PBEsol predicts that cubic Li3Bi (Fm-3m) has a wavenumber of the lowest-lying optical phonon at the Brillouin zone centre (negative if imaginary) of 167.9 cm⁻¹, an orientation-averaged phonon thermal conductivity at room temperature of 2.466 W/m·K and a mean κ_lat of the monoisotopic crystal at room temperature of 2.473 W/m·K.

PBEsol predicts that Al1 Ga1 Sb2 (P-4m2) (under an applied pressure of 6 GPa) has a wavenumber of the lowest-lying optical phonon at the Brillouin zone centre (negative if imaginary) of 34.32 cm⁻¹, an orientation-averaged phonon thermal conductivity at room temperature of 17.17 W/m·K, a 300 K lattice thermal conductivity (LTC) transverse to the c axis of 17.51 W/m·K, a c-axis κ_lat at room temperature of 16.49 W/m·K and a mean κ_lat of the monoisotopic crystal at room temperature of 17.42 W/m·K.

r²SCAN predicts that Ge1 Pd1 Pt1 (I-4m2) has a wavenumber of the lowest-lying optical phonon at the Brillouin zone centre (negative if imaginary) of 122.2 cm⁻¹, a phonon-limited basal-plane resistivity at room temperature of 7.800 μΩ-cm, a phonon-limited resistivity along the c axis at room temperature of 4.301 μΩ-cm, a λ_ep of 0.252 and a conduction-electron mean free path at room temperature of 22.22 nm.

Experiment gives unstrained Sc (α, P63/mmc) a resistivity of 26.9 μΩ cm (single crystal, along c, 298 K). Experiment gives unstrained Sc (α, hcp (A3), P63/mmc) a resistivity of 64.2 μΩ cm (in the basal plane, 298 K). PBEsol gives hcp Sc (P6_3/mmc) (-4.5% [0001] uniaxial strain) a wavenumber of the lowest-lying optical phonon at the Brillouin zone centre (negative if imaginary) of 149.7 cm⁻¹, a phonon-limited basal-plane resistivity at room temperature of 53.14 μΩ-cm, a phonon-limited resistivity along the c axis at room temperature of 19.34 μΩ-cm, a λ_ep of 0.474 and a conduction-electron mean free path at room temperature of 2.708 nm.

PBEsol gives hexagonal InGaO3 (P6_3/mmc) (+1.6% [0001] uniaxial strain) a wavenumber of the lowest-lying optical phonon at the Brillouin zone centre (negative if imaginary) of 81.82 cm⁻¹, an orientation-averaged phonon thermal conductivity at room temperature of 20.73 W/m·K, a c-axis κ_lat at room temperature of 17.71 W/m·K and a mean κ_lat of the monoisotopic crystal at room temperature of 20.82 W/m·K.

PET-OMat-S+D3(BJ) (machine-learned potential) gives Ga3 In1 Se4 (P3m1) a wavenumber of the lowest-lying optical phonon at the Brillouin zone centre (negative if imaginary) of 19.16 cm⁻¹.

PET-OMat-S (machine-learned potential) gives As1 K1 S2 (R-3m) a wavenumber of the lowest-lying optical phonon at the Brillouin zone centre (negative if imaginary) of -48.54 cm⁻¹.

PET-MAD-S 1.6 (machine-learned potential) predicts that Al1 B1 P1 Sb1 (P3m1) has a wavenumber of the lowest-lying optical phonon at the Brillouin zone centre (negative if imaginary) of 99.18 cm⁻¹.

LDA gives Be1 S2 Zn1 (P-4m2) a wavenumber of the lowest-lying optical phonon at the Brillouin zone centre (negative if imaginary) of 148.7 cm⁻¹.

PET-OMAD-S (machine-learned potential) gives C4 Hf1 Ta3 (I4/mmm) a wavenumber of the lowest-lying optical phonon at the Brillouin zone centre (negative if imaginary) of 113.7 cm⁻¹.

PBEsol predicts that N3 Na1 (R-3m) (under an applied pressure of 6 GPa) has a wavenumber of the lowest-lying optical phonon at the Brillouin zone centre (negative if imaginary) of 147.6 cm⁻¹.

PBEsol predicts that a sheet of Sb4S3SeTe2 has a wavenumber of the lowest-lying optical phonon at the Brillouin zone centre (negative if imaginary) of 30.21 cm⁻¹.

PBEsol predicts that half-Heusler HfPtGe (F-43m) has a wavenumber of the lowest-lying optical phonon at the Brillouin zone centre (negative if imaginary) of 173.2 cm⁻¹ and a refractive index difference n_e − n_o of 0.000.

PBEsol gives As1 In4 P3 (P-4m2) a wavenumber of the lowest-lying optical phonon at the Brillouin zone centre (negative if imaginary) of 51.62 cm⁻¹, an orientation-averaged phonon thermal conductivity at room temperature of 32.62 W/m·K, a 300 K lattice thermal conductivity (LTC) transverse to the c axis of 35.58 W/m·K, a c-axis κ_lat at room temperature of 26.72 W/m·K and a mean κ_lat of the monoisotopic crystal at room temperature of 32.74 W/m·K.

PBEsol gives Hf1 N3 Ti1 Zr1 (I4mm) a wavenumber of the lowest-lying optical phonon at the Brillouin zone centre (negative if imaginary) of 145.4 cm⁻¹, a phonon-limited basal-plane resistivity at room temperature of 20.09 μΩ-cm, a phonon-limited resistivity along the c axis at room temperature of 41.04 μΩ-cm, a λ_ep of 0.845 and a conduction-electron mean free path at room temperature of 3.820 nm.

PBEsol gives Cd1 O2 Zn1 (R3m) (under an applied pressure of 8 GPa) a wavenumber of the lowest-lying optical phonon at the Brillouin zone centre (negative if imaginary) of 41.20 cm⁻¹.

PBE predicts that merenskyite (PdTe2) (under biaxial strain of -2.4% in the (0001) plane) has a wavenumber of the lowest-lying optical phonon at the Brillouin zone centre (negative if imaginary) of 81.84 cm⁻¹.

PET-OMAD-S (machine-learned potential) predicts that Hg2 La1 (P6/mmm) has a wavenumber of the lowest-lying optical phonon at the Brillouin zone centre (negative if imaginary) of 44.37 cm⁻¹.

rev-vdW-DF2 gives a 2D sheet of Mo2 S1 Se3 a wavenumber of the lowest-lying optical phonon at the Brillouin zone centre (negative if imaginary) of 115.0 cm⁻¹.

In the lab, unstrained HfC (cubic, Fm-3m) shows a resistivity of 40 μΩ cm (293 K). In the lab, unstrained HfC (rock salt, Fm-3m) shows a resistivity of 45 μΩ cm. PBEsol gives B1 HfC (-1.5% [001] uniaxial strain) a wavenumber of the lowest-lying optical phonon at the Brillouin zone centre (negative if imaginary) of 440.9 cm⁻¹, a phonon-limited basal-plane resistivity at room temperature of 13.09 μΩ-cm, a phonon-limited resistivity along the c axis at room temperature of 12.47 μΩ-cm, a λ_ep of 0.171 and a conduction-electron mean free path at room temperature of 25.00 nm.

PET-OMat-S (machine-learned potential) predicts that Au1 Li1 (P6_3/mmc) (at the lattice parameters of AuSn) has a wavenumber of the lowest-lying optical phonon at the Brillouin zone centre (negative if imaginary) of 67.77 cm⁻¹.

PET-OMAD-S (machine-learned potential) gives tetragonal SrSi2 a wavenumber of the lowest-lying optical phonon at the Brillouin zone centre (negative if imaginary) of 119.6 cm⁻¹.

r²SCAN predicts that Re1 W3 (P4_2/mmc) has a wavenumber of the lowest-lying optical phonon at the Brillouin zone centre (negative if imaginary) of 86.48 cm⁻¹.

PET-OMAD-S (machine-learned potential) gives Al1 N2 Y1 (P3m1) a wavenumber of the lowest-lying optical phonon at the Brillouin zone centre (negative if imaginary) of 157.5 cm⁻¹, an orientation-averaged phonon thermal conductivity at room temperature of 17.46 W/m·K, a 300 K lattice thermal conductivity (LTC) transverse to the c axis of 19.10 W/m·K, a c-axis κ_lat at room temperature of 14.19 W/m·K and a mean κ_lat of the monoisotopic crystal at room temperature of 17.47 W/m·K.